Computed values

VTe₂ (space group #12) by r2SCAN+rVV10 => vibrational free energy (50 K) 23 meV/atom, vibrational free energy (100 K) 18 meV/atom, vibrational free energy (200 K) -7 meV/atom, vibrational free energy (298 K) -43 meV/atom, vibrational free energy (600 K) -198 meV/atom, vibrational free energy (1000 K) -463 meV/atom
ordered Cd₀.₈Zn₀.₂Se (space group #160) by r2SCAN+rVV10 => vibrational free energy (50 K) 22 meV/atom, vibrational free energy (100 K) 15 meV/atom, vibrational free energy (200 K) -12 meV/atom, vibrational free energy (298 K) -51 meV/atom, vibrational free energy (600 K) -213 meV/atom, vibrational free energy (1000 K) -488 meV/atom
CsEuSiS₄ (space group #19) by r2SCAN+rVV10 => vibrational free energy (50 K) 38 meV/atom, vibrational free energy (100 K) 33 meV/atom, vibrational free energy (200 K) 13 meV/atom, vibrational free energy (298 K) -18 meV/atom, vibrational free energy (600 K) -151 meV/atom, vibrational free energy (1000 K) -386 meV/atom
γ-GeSe (space group P63mc) by r2SCAN+rVV10 => vibrational free energy (50 K) 25 meV/atom, vibrational free energy (100 K) 20 meV/atom, vibrational free energy (200 K) -3 meV/atom, vibrational free energy (298 K) -38 meV/atom, vibrational free energy (600 K) -187 meV/atom, vibrational free energy (1000 K) -444 meV/atom
NiAu₂GeO₄ (space group #10) by r2SCAN+U => vibrational free energy (50 K) 61 meV/atom, vibrational free energy (100 K) 59 meV/atom, vibrational free energy (200 K) 48 meV/atom, vibrational free energy (298 K) 29 meV/atom, vibrational free energy (600 K) -67 meV/atom, vibrational free energy (1000 K) -249 meV/atom
AgBiW₂O₈ (space group #82) by r2SCAN => vibrational free energy (50 K) 62 meV/atom, vibrational free energy (100 K) 58 meV/atom, vibrational free energy (200 K) 43 meV/atom, vibrational free energy (298 K) 20 meV/atom, vibrational free energy (600 K) -88 meV/atom, vibrational free energy (1000 K) -285 meV/atom
ordered ZnSe₀.₇₅S₀.₂₅ (space group #215) by r2SCAN => vibrational free energy (50 K) 31 meV/atom, vibrational free energy (100 K) 26 meV/atom, vibrational free energy (200 K) 7 meV/atom, vibrational free energy (298 K) -24 meV/atom, vibrational free energy (600 K) -161 meV/atom, vibrational free energy (1000 K) -401 meV/atom
anti-K2NiF4-type Ca₄Sb₂O by r2SCAN+rVV10 => vibrational free energy (50 K) 32 meV/atom, vibrational free energy (100 K) 28 meV/atom, vibrational free energy (200 K) 9 meV/atom, vibrational free energy (298 K) -21 meV/atom, vibrational free energy (600 K) -155 meV/atom, vibrational free energy (1000 K) -391 meV/atom
Na3Eu(CO3)3 (space group Ama2) by r2SCAN => vibrational free energy (50 K) 94 meV/atom, vibrational free energy (100 K) 92 meV/atom, vibrational free energy (200 K) 82 meV/atom, vibrational free energy (298 K) 64 meV/atom, vibrational free energy (600 K) -21 meV/atom, vibrational free energy (1000 K) -184 meV/atom
T′-La₂CuO₄ (space group #139) by r2SCAN => vibrational free energy (50 K) 50 meV/atom, vibrational free energy (100 K) 48 meV/atom, vibrational free energy (200 K) 36 meV/atom, vibrational free energy (298 K) 16 meV/atom, vibrational free energy (600 K) -87 meV/atom, vibrational free energy (1000 K) -280 meV/atom
FeB-type MnB by r2SCAN => vibrational free energy (50 K) 81 meV/atom, vibrational free energy (100 K) 81 meV/atom, vibrational free energy (200 K) 76 meV/atom, vibrational free energy (298 K) 65 meV/atom, vibrational free energy (600 K) 0.0 meV/atom, vibrational free energy (1000 K) -141 meV/atom
BaMgBiF (space group #129) by r2SCAN+rVV10 => vibrational free energy (50 K) 26 meV/atom, vibrational free energy (100 K) 21 meV/atom, vibrational free energy (200 K) -3 meV/atom, vibrational free energy (298 K) -37 meV/atom, vibrational free energy (600 K) -187 meV/atom, vibrational free energy (1000 K) -445 meV/atom